Compound & Symmetry & Theory & Result & experiment \\
\hline
Cs₅AgO₂Se & P4/mmm & r2SCAN+rVV10 shifted to the HSE06 gap & refractive index perpendicular to the c axis at 589 nm 1.92; refractive index nc at 589 nm 2.00 & - \\
Rb4AuH3 & Pmmm & r2SCAN+rVV10 shifted to the HSE06 gap & real part of the refractive index for E ∥ a at 589 nm 1.93; refractive index n along [010] at λ = 589 nm 1.90; refractive index nc at 589 nm 1.88 & - \\
Mo2SeS3 & P3m1 & r2SCAN+rVV10 shifted to the HSE06 gap & refractive index perpendicular to the c axis at 589 nm 5.13; refractive index nc at 589 nm 3.26 & - \\
BiNbO₄ & C2/c & r2SCAN shifted to the HSE06 gap + SOC & refractive index n along [010] at λ = 589 nm 2.47; n (λ = 589 nm, E at 64° to a) 2.59; index of refraction at 589 nm for light polarized 24° from the c-axis 2.69 & - \\
Y2ReO5 & I4/m & r2SCAN shifted to the HSE06 gap & refractive index perpendicular to the c axis at 589 nm 2.47; refractive index nc at 589 nm 2.66 & - \\
Sc₂Pt₂SbAs & Pm & r2SCAN shifted to the HSE06 gap & n (λ = 589 nm, E at 34° to a) 4.80; index of refraction at 589 nm for light polarized 54° from the c-axis 4.83; refractive index n along [010] at λ = 589 nm 4.87 & - \\
H₅As₃O₁₀ & P1̄ & r2SCAN+rVV10 shifted to the HSE06 gap & refractive index for 589 nm light polarised at an angle of 57° to the b-axis 1.69; index of refraction at 589 nm for light polarized 30° from the c-axis 1.72; n (λ = 589 nm, E at 30° to a) 1.76 & - \\
Na₃NdY₂S₆ & C2/m & r2SCAN shifted to the HSE06 gap & refractive index n for 589 nm light polarised normal to (001) 2.23; real part of the refractive index for E ∥ a at 589 nm 2.36; refractive index n along [010] at λ = 589 nm 2.36 & - \\
AuC₃NH₅Cl & P2₁/m & r2SCAN+rVV10 shifted to the HSE06 gap & n (λ = 589 nm, E at 33° to a) 1.73; refractive index n along [010] at λ = 589 nm 1.81; index of refraction at 589 nm for light polarized 27° from the c-axis 2.13 & - \\
SnN₂I₂ & C2/m & r2SCAN+rVV10 shifted to the HSE06 gap & refractive index nc at 589 nm 2.37; refractive index n along [010] at λ = 589 nm 2.52; real part of the refractive index for E ∥ a at 589 nm 2.55 & - \\
Lu₂PbAt₂ & P3̄m1 & r2SCAN+rVV10 shifted to the HSE06 gap & refractive index perpendicular to the c axis at 589 nm 1.90; refractive index nc at 589 nm 3.52 & - \\
KAuPuS₃ & Cmcm & r2SCAN+rVV10 shifted to the HSE06 gap & real part of the refractive index for E ∥ a at 589 nm 3.43; refractive index n along [010] at λ = 589 nm 2.55; refractive index nc at 589 nm 3.13 & - \\
In₇S₁₀ & R32 & r2SCAN+rVV10 shifted to the HSE06 gap & refractive index perpendicular to the c axis at 589 nm 2.48; refractive index nc at 589 nm 2.52 & - \\
Ba₃SiO₅ & I4/mcm & r2SCAN shifted to the HSE06 gap & refractive index perpendicular to the c axis at 589 nm 1.87; refractive index nc at 589 nm 1.86 & - \\
SbSBr & Pnma & r2SCAN+rVV10 shifted to the HSE06 gap & real part of the refractive index for E ∥ a at 589 nm 2.82; refractive index n along [010] at λ = 589 nm 3.40; refractive index nc at 589 nm 3.20 & - \\
Tl₄InI₅ & I4/m & r2SCAN+rVV10 shifted to the HSE06 gap & refractive index perpendicular to the c axis at 589 nm 2.71; refractive index nc at 589 nm 2.72 & - \\
Rb₂UF₆ & Cmcm & r2SCAN+U shifted to the HSE06 gap & real part of the refractive index for E ∥ a at 589 nm 1.53; refractive index n along [010] at λ = 589 nm 1.53; refractive index nc at 589 nm 1.52 & Rb2UF6 (phase not stated): refractive index 1.473 (least principal value), refractive index 1.477 (middle principal value) \\
Li₄RuH₆ & R3̄c & r2SCAN shifted to the HSE06 gap & refractive index perpendicular to the c axis at 589 nm 2.05; refractive index nc at 589 nm 2.08 & - \\
Ba₃InAs₃ & Pnma & r2SCAN+rVV10 shifted to the HSE06 gap & real part of the refractive index for E ∥ a at 589 nm 3.60; refractive index n along [010] at λ = 589 nm 3.71; refractive index nc at 589 nm 3.84 & - \\
Na₂LiAlP₂ & Cmce & r2SCAN shifted to the HSE06 gap & real part of the refractive index for E ∥ a at 589 nm 2.81; refractive index n along [010] at λ = 589 nm 2.71; refractive index nc at 589 nm 2.76 & - \\
Tl₂Pb₂NpO₆ & C2/m & r2SCAN shifted to the HSE06 gap & index of refraction at 589 nm for light polarized 42° from the c-axis 2.31; n (λ = 589 nm, E at 28° to a) 2.45; refractive index n along [010] at λ = 589 nm 2.46 & - \\
Cs₂RbNbTe₄ & I4̄2m & r2SCAN+rVV10 shifted to the HSE06 gap & refractive index perpendicular to the c axis at 589 nm 2.87; refractive index nc at 589 nm 2.91 & - \\
Na₃PuV₂Se₆ & C2/m & r2SCAN shifted to the HSE06 gap & real part of the refractive index for E ∥ a at 589 nm 0.57; refractive index n along [010] at λ = 589 nm 0.72; refractive index n for 589 nm light polarised normal to (001) 2.40 & - \\
Cs₂NaMn(CN)₆ & P2₁/c & r2SCAN shifted to the HSE06 gap & n (λ = 589 nm, E at 6° to a) 1.65; refractive index at 589 nm nearly normal to the ab plane 1.66; refractive index n along [010] at λ = 589 nm 1.66 & - \\
C₁₆H₁₈Cs₂N₄O₁₂V₂ & P1̄ & r2SCAN+rVV10 shifted to the HSE06 gap & refractive index for 589 nm light polarised at an angle of 45° to the b-axis 1.70; index of refraction at 589 nm for light polarized 36° from the c-axis 1.95; n (λ = 589 nm, E at 29° to a) 2.59 & - \\
GaS₂ & P1̄ & r2SCAN+rVV10 shifted to the HSE06 gap & refractive index for 589 nm light polarised at an angle of 39° to the b-axis 2.36; n (λ = 589 nm, E at 49° to a) 2.42; index of refraction at 589 nm for light polarized 31° from the c-axis 2.60 & - \\
WO₂F & C2/c & r2SCAN+U shifted to the HSE06 gap & refractive index nc at 589 nm 1.96; refractive index n along [010] at λ = 589 nm 1.96; n(589 nm) for E ⊥ bc 1.92 & - \\
Sr₂MnZrSe₅ & Cmc2₁ & r2SCAN+rVV10 shifted to the HSE06 gap & real part of the refractive index for E ∥ a at 589 nm 3.32; refractive index n along [010] at λ = 589 nm 3.41; refractive index nc at 589 nm 3.03 & - \\
TlAuSnS₃ & P2₁/m & r2SCAN+rVV10 shifted to the HSE06 gap & refractive index n along [010] at λ = 589 nm 3.27; index of refraction at 589 nm for light polarized 53° from the c-axis 3.38; n (λ = 589 nm, E at 32° to a) 3.66 & - \\
Sr5ZrTi4O15 & P4/mmm & r2SCAN shifted to the HSE06 gap & refractive index perpendicular to the c axis at 589 nm 2.23; refractive index nc at 589 nm 2.25 & - \\
AgPuBr₆ & C2/m & r2SCAN+rVV10 shifted to the HSE06 gap & index of refraction at 589 nm for light polarized 55° from the c-axis 0.87; n (λ = 589 nm, E at 31° to a) 2.58; refractive index n along [010] at λ = 589 nm 2.79 & - \\
In₂SnS₄ & Pnma & r2SCAN shifted to the HSE06 gap & real part of the refractive index for E ∥ a at 589 nm 3.29; refractive index n along [010] at λ = 589 nm 3.40; refractive index nc at 589 nm 3.36 & - \\